The (100) surface of alpha-CF4 in C2/c was studied in r²SCAN+rVV10, where its surface energy per unit area equals 0.09 J m-2. Within r²SCAN+rVV10, Sc<sub>3</sub>In<sub>2</sub>Se<sub>6</sub> in C2/m is found to have a ρ<sub>calc</sub> of 5.02 g/cm³, an E<sub>hull</sub> (compound itself excluded from the hull) of 70 meV atom⁻¹, a crystal binding energy relative to isolated atoms of 4.56 eV per atom and a density of states at the Fermi energy of 0.30 per eV per atom. amorphous Al54Si46 oxynitride with 14% N was studied in r²SCAN (remark: a learned potential made the glass), where its ε<sub>s</sub> equals 6.588. Within r²SCAN, Sc2NiAs in Amm2 is found to have an As 4p electron count per atom (filled states) of 4.1 and an E<sub>F</sub>-referenced center of mass of the occupied As 4p partial DOS of -3.99 eV.